With r2SCAN+rVV10, we obtain for amorphous Ge22Se78 (remark: a learned potential made the glass) a specific heat capacity in the harmonic approximation at 100 K of 0.218 kJ/(kg K), a specific heat capacity in the harmonic approximation at 150 K of 0.262 kJ/(kg K), a specific heat capacity in the harmonic approximation at 200 K of 0.284 kJ/(kg K), a specific heat capacity in the harmonic approximation at 250 K of 0.296 kJ/(kg K), a specific heat capacity in the harmonic approximation at 300 K of 0.303 kJ/(kg K) and a specific heat capacity in the harmonic approximation at 400 K of 0.311 kJ/(kg K).
Calculations on non-crystalline Se42As34Ga24 with r2SCAN+rVV10 (remark: a learned potential made the glass) yield a specific heat capacity in the harmonic approximation at 100 K of 0.222 kJ/(kg K), a specific heat capacity in the harmonic approximation at 150 K of 0.270 kJ/(kg K), a specific heat capacity in the harmonic approximation at 200 K of 0.294 kJ/(kg K), a specific heat capacity in the harmonic approximation at 250 K of 0.306 kJ/(kg K), a specific heat capacity in the harmonic approximation at 300 K of 0.313 kJ/(kg K) and a specific heat capacity in the harmonic approximation at 400 K of 0.321 kJ/(kg K).
With r2SCAN+rVV10, we obtain for amorphous B70Si16Al14 oxide (remark: a learned potential made the glass; the cells have voids) a specific heat capacity in the harmonic approximation at 500 K of 1.14 kJ/(kg K) and a specific heat capacity in the harmonic approximation at 600 K of 1.23 kJ/(kg K).
Calculations on non-crystalline Se95Sb5 with r2SCAN+rVV10 (remark: a learned potential made the glass) yield a specific heat capacity in the harmonic approximation at 100 K of 0.227 kJ/(kg K), a specific heat capacity in the harmonic approximation at 150 K of 0.263 kJ/(kg K), a specific heat capacity in the harmonic approximation at 200 K of 0.280 kJ/(kg K), a specific heat capacity in the harmonic approximation at 250 K of 0.289 kJ/(kg K), a specific heat capacity in the harmonic approximation at 300 K of 0.294 kJ/(kg K) and a specific heat capacity in the harmonic approximation at 400 K of 0.300 kJ/(kg K).
With r2SCAN+rVV10, we obtain for non-crystalline ZrO2-Bi2O3-TiO2 (25 mol% Bi2O3 and 12.5 mol% TiO2, balance ZrO2) (remark: a learned potential made the glass) a specific heat capacity in the harmonic approximation at 500 K of 0.391 kJ/(kg K) and a specific heat capacity in the harmonic approximation at 600 K of 0.402 kJ/(kg K).
Calculations on non-crystalline ZrO2-Nb2O5-Al2O3 (16.1 mol% Nb2O5 and 12.9 mol% Al2O3, balance ZrO2) with r2SCAN+rVV10 (remark: a learned potential made the glass) yield a specific heat capacity in the harmonic approximation at 100 K of 0.183 kJ/(kg K), a specific heat capacity in the harmonic approximation at 150 K of 0.293 kJ/(kg K), a specific heat capacity in the harmonic approximation at 200 K of 0.381 kJ/(kg K), a specific heat capacity in the harmonic approximation at 250 K of 0.447 kJ/(kg K), a specific heat capacity in the harmonic approximation at 300 K of 0.496 kJ/(kg K) and a specific heat capacity in the harmonic approximation at 400 K of 0.560 kJ/(kg K).
Calculations on a-Fe78B15Zr7 with r2SCAN (remark: a learned potential made the glass) yield a specific heat capacity in the harmonic approximation at 100 K of 0.230 kJ/(kg K), a specific heat capacity in the harmonic approximation at 150 K of 0.320 kJ/(kg K), a specific heat capacity in the harmonic approximation at 200 K of 0.372 kJ/(kg K), a specific heat capacity in the harmonic approximation at 250 K of 0.403 kJ/(kg K), a specific heat capacity in the harmonic approximation at 300 K of 0.423 kJ/(kg K) and a specific heat capacity in the harmonic approximation at 400 K of 0.446 kJ/(kg K).
With r2SCAN, we obtain for a-Ni66Si34 (remark: a learned potential made the glass) a specific heat capacity in the harmonic approximation at 500 K of 0.494 kJ/(kg K) and a specific heat capacity in the harmonic approximation at 600 K of 0.501 kJ/(kg K).
With r2SCAN+rVV10, we obtain for non-crystalline Si0.74C0.26 (density 2.414 g/cm³) (remark: a learned potential made the glass) a specific heat capacity in the harmonic approximation at 500 K of 0.911 kJ/(kg K) and a specific heat capacity in the harmonic approximation at 600 K of 0.947 kJ/(kg K).
With r2SCAN+rVV10, we obtain for non-crystalline Si0.15C0.85 (density 2.808 g/cm³) (remark: a learned potential made the glass) a specific heat capacity in the harmonic approximation at 100 K of 0.122 kJ/(kg K), a specific heat capacity in the harmonic approximation at 150 K of 0.269 kJ/(kg K), a specific heat capacity in the harmonic approximation at 200 K of 0.429 kJ/(kg K), a specific heat capacity in the harmonic approximation at 250 K of 0.585 kJ/(kg K), a specific heat capacity in the harmonic approximation at 300 K of 0.729 kJ/(kg K) and a specific heat capacity in the harmonic approximation at 400 K of 0.969 kJ/(kg K).
With r2SCAN+rVV10, we obtain for amorphous Ge34Sb34Te32 (remark: a learned potential made the glass) a specific heat capacity in the harmonic approximation at 100 K of 0.181 kJ/(kg K), a specific heat capacity in the harmonic approximation at 150 K of 0.206 kJ/(kg K), a specific heat capacity in the harmonic approximation at 200 K of 0.217 kJ/(kg K), a specific heat capacity in the harmonic approximation at 250 K of 0.222 kJ/(kg K), a specific heat capacity in the harmonic approximation at 300 K of 0.226 kJ/(kg K) and a specific heat capacity in the harmonic approximation at 400 K of 0.229 kJ/(kg K).
With r2SCAN+rVV10, we obtain for non-crystalline B0.59H0.41 (density 1.820 g/cm³) (remark: a learned potential made the glass; the glass is under strong stress) a specific heat capacity in the harmonic approximation at 100 K of 0.194 kJ/(kg K), a specific heat capacity in the harmonic approximation at 150 K of 0.410 kJ/(kg K), a specific heat capacity in the harmonic approximation at 200 K of 0.695 kJ/(kg K), a specific heat capacity in the harmonic approximation at 250 K of 1.01 kJ/(kg K), a specific heat capacity in the harmonic approximation at 300 K of 1.31 kJ/(kg K) and a specific heat capacity in the harmonic approximation at 400 K of 1.81 kJ/(kg K).
With r2SCAN+rVV10, we obtain for non-crystalline Ta2O5-Ga2O3-HfO2 (27.7 mol% Ga2O3 and 21.4 mol% HfO2, balance Ta2O5) (remark: a learned potential made the glass) a specific heat capacity in the harmonic approximation at 500 K of 0.381 kJ/(kg K) and a specific heat capacity in the harmonic approximation at 600 K of 0.395 kJ/(kg K).
Calculations on non-crystalline Te78Ge14Se8 with r2SCAN+rVV10 (remark: a learned potential made the glass) yield a specific heat capacity in the harmonic approximation at 100 K of 0.175 kJ/(kg K), a specific heat capacity in the harmonic approximation at 150 K of 0.194 kJ/(kg K), a specific heat capacity in the harmonic approximation at 200 K of 0.202 kJ/(kg K), a specific heat capacity in the harmonic approximation at 250 K of 0.207 kJ/(kg K), a specific heat capacity in the harmonic approximation at 300 K of 0.209 kJ/(kg K) and a specific heat capacity in the harmonic approximation at 400 K of 0.212 kJ/(kg K).
Calculations on a-Ta39Ti29B24Nb8 with r2SCAN (remark: a learned potential made the glass) yield a specific heat capacity in the harmonic approximation at 100 K of 0.134 kJ/(kg K), a specific heat capacity in the harmonic approximation at 150 K of 0.175 kJ/(kg K), a specific heat capacity in the harmonic approximation at 200 K of 0.201 kJ/(kg K), a specific heat capacity in the harmonic approximation at 250 K of 0.217 kJ/(kg K), a specific heat capacity in the harmonic approximation at 300 K of 0.228 kJ/(kg K) and a specific heat capacity in the harmonic approximation at 400 K of 0.242 kJ/(kg K).
Calculations on amorphous Ta82Ti18 oxide with r2SCAN+rVV10 (remark: a learned potential made the glass) yield a specific heat capacity in the harmonic approximation at 100 K of 0.136 kJ/(kg K), a specific heat capacity in the harmonic approximation at 150 K of 0.200 kJ/(kg K), a specific heat capacity in the harmonic approximation at 200 K of 0.251 kJ/(kg K), a specific heat capacity in the harmonic approximation at 250 K of 0.289 kJ/(kg K), a specific heat capacity in the harmonic approximation at 300 K of 0.319 kJ/(kg K) and a specific heat capacity in the harmonic approximation at 400 K of 0.358 kJ/(kg K).
With r2SCAN+rVV10, we obtain for non-crystalline Te35As33Sb32 (remark: a learned potential made the glass) a specific heat capacity in the harmonic approximation at 100 K of 0.181 kJ/(kg K), a specific heat capacity in the harmonic approximation at 150 K of 0.205 kJ/(kg K), a specific heat capacity in the harmonic approximation at 200 K of 0.215 kJ/(kg K), a specific heat capacity in the harmonic approximation at 250 K of 0.220 kJ/(kg K), a specific heat capacity in the harmonic approximation at 300 K of 0.223 kJ/(kg K) and a specific heat capacity in the harmonic approximation at 400 K of 0.226 kJ/(kg K).
Calculations on a-Ni64Si36 with r2SCAN (remark: a learned potential made the glass; some cells are partly ordered) yield a specific heat capacity in the harmonic approximation at 100 K of 0.245 kJ/(kg K), a specific heat capacity in the harmonic approximation at 150 K of 0.346 kJ/(kg K), a specific heat capacity in the harmonic approximation at 200 K of 0.406 kJ/(kg K), a specific heat capacity in the harmonic approximation at 250 K of 0.441 kJ/(kg K), a specific heat capacity in the harmonic approximation at 300 K of 0.463 kJ/(kg K) and a specific heat capacity in the harmonic approximation at 400 K of 0.488 kJ/(kg K).
With r2SCAN+rVV10, we obtain for non-crystalline HfO2-Al2O3-Y2O3-La2O3 (13.2 mol% Al2O3, 9.9 mol% Y2O3 and 9.3 mol% La2O3, balance HfO2) (remark: a learned potential made the glass) a specific heat capacity in the harmonic approximation at 500 K of 0.390 kJ/(kg K) and a specific heat capacity in the harmonic approximation at 600 K of 0.403 kJ/(kg K).
With r2SCAN+rVV10, we obtain for amorphous La60Ti25Zr10Ta5 oxide (remark: a learned potential made the glass) a specific heat capacity in the harmonic approximation at 100 K of 0.179 kJ/(kg K), a specific heat capacity in the harmonic approximation at 150 K of 0.258 kJ/(kg K), a specific heat capacity in the harmonic approximation at 200 K of 0.316 kJ/(kg K), a specific heat capacity in the harmonic approximation at 250 K of 0.356 kJ/(kg K), a specific heat capacity in the harmonic approximation at 300 K of 0.384 kJ/(kg K) and a specific heat capacity in the harmonic approximation at 400 K of 0.420 kJ/(kg K).
With r2SCAN, we obtain for a-Fe71B19P10 (remark: a learned potential made the glass) a specific heat capacity in the harmonic approximation at 100 K of 0.237 kJ/(kg K), a specific heat capacity in the harmonic approximation at 150 K of 0.341 kJ/(kg K), a specific heat capacity in the harmonic approximation at 200 K of 0.406 kJ/(kg K), a specific heat capacity in the harmonic approximation at 250 K of 0.446 kJ/(kg K), a specific heat capacity in the harmonic approximation at 300 K of 0.473 kJ/(kg K) and a specific heat capacity in the harmonic approximation at 400 K of 0.505 kJ/(kg K).
Calculations on amorphous Si80Al20 oxynitride with 48% N with r2SCAN+rVV10 (remark: a learned potential made the glass) yield a specific heat capacity in the harmonic approximation at 100 K of 0.201 kJ/(kg K), a specific heat capacity in the harmonic approximation at 150 K of 0.357 kJ/(kg K), a specific heat capacity in the harmonic approximation at 200 K of 0.497 kJ/(kg K), a specific heat capacity in the harmonic approximation at 250 K of 0.617 kJ/(kg K), a specific heat capacity in the harmonic approximation at 300 K of 0.719 kJ/(kg K) and a specific heat capacity in the harmonic approximation at 400 K of 0.870 kJ/(kg K).
With r2SCAN+rVV10, we obtain for non-crystalline SiO2-P2O5-CaO-Y2O3 (11.4 mol% CaO, 8.6 mol% P2O5 and 5.7 mol% Y2O3, balance SiO2) (remark: a learned potential made the glass) a specific heat capacity in the harmonic approximation at 500 K of 0.874 kJ/(kg K) and a specific heat capacity in the harmonic approximation at 600 K of 0.927 kJ/(kg K).
Calculations on amorphous B48C37H15 at 2.484 g/cm³ with r2SCAN+rVV10 (remark: a learned potential made the glass; the glass is under strong stress) yield a specific heat capacity in the harmonic approximation at 100 K of 0.143 kJ/(kg K), a specific heat capacity in the harmonic approximation at 150 K of 0.338 kJ/(kg K), a specific heat capacity in the harmonic approximation at 200 K of 0.564 kJ/(kg K), a specific heat capacity in the harmonic approximation at 250 K of 0.791 kJ/(kg K), a specific heat capacity in the harmonic approximation at 300 K of 1.00 kJ/(kg K) and a specific heat capacity in the harmonic approximation at 400 K of 1.36 kJ/(kg K).
Calculations on non-crystalline SrO/MgO-doped SiO2 (14 mol% SrO and 9 mol% MgO) with r2SCAN+rVV10 (remark: a learned potential made the glass) yield a specific heat capacity in the harmonic approximation at 500 K of 0.862 kJ/(kg K) and a specific heat capacity in the harmonic approximation at 600 K of 0.914 kJ/(kg K).
With r2SCAN, we obtain for a-Ca68Ti20La12 (remark: a learned potential made the glass; the alloy has partly unmixed; some cells are partly ordered) a specific heat capacity in the harmonic approximation at 100 K of 0.358 kJ/(kg K), a specific heat capacity in the harmonic approximation at 150 K of 0.410 kJ/(kg K), a specific heat capacity in the harmonic approximation at 200 K of 0.432 kJ/(kg K), a specific heat capacity in the harmonic approximation at 250 K of 0.444 kJ/(kg K), a specific heat capacity in the harmonic approximation at 300 K of 0.450 kJ/(kg K) and a specific heat capacity in the harmonic approximation at 400 K of 0.457 kJ/(kg K).
Calculations on non-crystalline Te56Sb36Ge8 with r2SCAN+rVV10 (remark: a learned potential made the glass) yield a specific heat capacity in the harmonic approximation at 100 K of 0.172 kJ/(kg K), a specific heat capacity in the harmonic approximation at 150 K of 0.189 kJ/(kg K), a specific heat capacity in the harmonic approximation at 200 K of 0.196 kJ/(kg K), a specific heat capacity in the harmonic approximation at 250 K of 0.200 kJ/(kg K), a specific heat capacity in the harmonic approximation at 300 K of 0.201 kJ/(kg K) and a specific heat capacity in the harmonic approximation at 400 K of 0.203 kJ/(kg K).
With r2SCAN+rVV10, we obtain for non-crystalline In0.91Zn0.09O1.455 (remark: a learned potential made the glass) a specific heat capacity in the harmonic approximation at 100 K of 0.167 kJ/(kg K), a specific heat capacity in the harmonic approximation at 150 K of 0.242 kJ/(kg K), a specific heat capacity in the harmonic approximation at 200 K of 0.298 kJ/(kg K), a specific heat capacity in the harmonic approximation at 250 K of 0.338 kJ/(kg K), a specific heat capacity in the harmonic approximation at 300 K of 0.367 kJ/(kg K) and a specific heat capacity in the harmonic approximation at 400 K of 0.401 kJ/(kg K).
With r2SCAN+rVV10, we obtain for non-crystalline SiO2-Al2O3-CaO (19.8 mol% Al2O3 and 10.8 mol% CaO, balance SiO2) (remark: a learned potential made the glass) a specific heat capacity in the harmonic approximation at 500 K of 0.970 kJ/(kg K) and a specific heat capacity in the harmonic approximation at 600 K of 1.03 kJ/(kg K).
Calculations on amorphous Fe87B13 with r2SCAN (remark: a learned potential made the glass) yield a specific heat capacity in the harmonic approximation at 100 K of 0.236 kJ/(kg K), a specific heat capacity in the harmonic approximation at 150 K of 0.332 kJ/(kg K), a specific heat capacity in the harmonic approximation at 200 K of 0.386 kJ/(kg K), a specific heat capacity in the harmonic approximation at 250 K of 0.419 kJ/(kg K), a specific heat capacity in the harmonic approximation at 300 K of 0.440 kJ/(kg K) and a specific heat capacity in the harmonic approximation at 400 K of 0.464 kJ/(kg K).
With r2SCAN+rVV10, we obtain for non-crystalline SiO2-doped Al2O3 (19.8 mol% SiO2) (remark: a learned potential made the glass) a specific heat capacity in the harmonic approximation at 500 K of 1.01 kJ/(kg K) and a specific heat capacity in the harmonic approximation at 600 K of 1.07 kJ/(kg K).
With r2SCAN, we obtain for amorphous W67N33 (remark: a learned potential made the glass) a specific heat capacity in the harmonic approximation at 100 K of 0.0964 kJ/(kg K), a specific heat capacity in the harmonic approximation at 150 K of 0.123 kJ/(kg K), a specific heat capacity in the harmonic approximation at 200 K of 0.141 kJ/(kg K), a specific heat capacity in the harmonic approximation at 250 K of 0.154 kJ/(kg K), a specific heat capacity in the harmonic approximation at 300 K of 0.163 kJ/(kg K) and a specific heat capacity in the harmonic approximation at 400 K of 0.174 kJ/(kg K).